Simulation summary

Calculations on Pt2CuGa (Fm-3m) with DFT-PBE yield a total spin moment of 0.00 μB per formula unit.